TiBeSi [P6̄m2, hexagonal]
functional: DFT (r2SCAN)
total spin moment: 0.00 μB per formula unit